DFT results

Task: estimate the r²SCAN result for hexagonal Ti₂V₂GaAlC₂ (P6̄m2, #187).
Answer: magnetic moment per formula unit 0.00 μB

Task: estimate the LDA (VWN) result for tetragonal VAu (P4/nmm, #129).
Answer: magnetic moment per formula unit 0.31 μB

Task: estimate the r2SCAN+rVV10 result for monoclinic AgAl₃As₂Te₂ (C2, #5).
Answer: magnetic moment per formula unit 0.00 μB

Task: estimate the r²SCAN result for tetragonal CaZnN (P4/nmm, #129).
Answer: magnetic moment per formula unit 0.00 μB

Q: What does GGA-PBE give for hexagonal Y₆RhTe₂ (P6̄2m, #189)?
A: The magnetic moment per formula unit is 0.00 μB.

Task: estimate the GGA-PBEsol result for monoclinic NaN₃.
Answer: magnetic moment per formula unit 0.00 μB

Task: estimate the GGA-PBEsol result for orthorhombic YFeO₃ (Pnma, #62).
Answer: magnetic moment per formula unit 0.00 μB

Task: estimate the r²SCAN result for OsAsSe (P21/c).
Answer: magnetic moment per formula unit 0.00 μB

Task: estimate the HSE result for trigonal Co₇Al₂ (P3̄m1, #164) (remark: another spin order may be lower).
Answer: magnetic moment per formula unit 12.86 μB

Q: What does r2SCAN+U give for wolframite-type MgWO₄?
A: The magnetic moment per formula unit is 0.00 μB.

Task: estimate the r²SCAN result for TaVMn2 (Fm-3m).
Answer: magnetic moment per formula unit 0.00 μB

Task: estimate the r²SCAN result for CuMg2InSe4 (Cm).
Answer: magnetic moment per formula unit 0.00 μB